Within r²SCAN+rVV10, Rb2AcPaTe4 [P2/m, monoclinic] is found to have a cell volume V of 324.5 Å³, a number of formula units Z of 1 and a volume per atom of 40.56 Å³.